formula  symmetry  method  Froehlich coupling parameter of the electron polaron  electron polaron binding energy E$_{p}$ [meV]  conduction-band polaron mass [m0]  mean LO phonon frequency ω$_{LO}$ [meV]
K6CdO4  P63mc  r²SCAN  2.44  111  0.70  44
Ca$_{4}$Bi$_{2}$O$_{9}$  P$\bar{3}$c1  r²SCAN  1.66  107  0.70  63